DFT results

orthorhombic Ti₂CrSi₆ [C222]; r2SCAN meta-GGA; computed energy band gap: 0.00 eV
orthorhombic OsAs₂ [Pnnm], lattice parameters set to FeAs₂ values; rSCAN; computed minimum direct energy gap: 1.244 eV
rock-salt MgO; PBE+D3; hole effective mass (harmonic mean over directions): 0.871 m0
Bi₂Te₂Se, Bi_Te[0] defect in a sheet, in-plane strain εxx = εyy = -1%, 35 atoms per cell; HSE06 hybrid DFT (remark: doubtful); CBM depth below vacuum: 5.35 eV